Ta7Fe6 (R-3m) / r²SCAN (remark: other calculations of this phase find no net moment) / net moment 9.44 μB/formula unit
Cs3Ag3Bi2 (R-3m) / r2SCAN+rVV10 / total magnetic moment per formula unit 0.00 μB
Pt5Ni3 (I-4m2) / r²SCAN (remark: another spin order may be lower) / total magnetic moment per formula unit 4.60 μB
hexagonal Mn-Nb-Al compound MnNbAl (P6_3/mmc) / PBEsol+SOC (remark: another spin order may be lower) / net magnetic moment 2.26 μB/formula unit
tetragonal hafnium osmium iridium boride (Hf2Os4Ir2B) (P4/mmm) / r²SCAN / net moment per formula unit 0.00 μB
fluorite-type MgF2 (Fm-3m) / r²SCAN / net moment 0.00 μB/formula unit
orthorhombic lithium molybdenum oxide (Li3MoO4) (Pmmn) / r²SCAN / magnetic moment 0.00 μB per formula unit
monoclinic CdMg8Na7OF23 (Pm) / r²SCAN / net magnetic moment 0.00 μB per formula unit
tetragonal Ti-Nb-Sn compound Ti2NbSn (P4_2/mmc) / HSE / total magnetic moment per formula unit 2.68 μB
Ca2YRe2Co2Si4 (I-4m2) / r²SCAN / total spin moment per formula unit 0.00 μB
monoclinic scandium zirconium oxide (Sc2ZrO5) (C2/c) / r²SCAN / total spin moment per formula unit 0.00 μB
Sc3Zn3O (Fd-3m) / r²SCAN / magnetic moment 0.00 μB per formula unit